Simulation summary

Formula	Symmetry	Case	Theory	Remark	Migration barrier for interstitial Cu along the easiest path, by HSE06 [eV]
Si31C33	P-43m	ion: Cu, by: interstitial, directions: 1	a search for hops corrected in HSE06 (with a learned potential, which alone relaxed some or all structures)	here with no correction for the supercell's size	2.08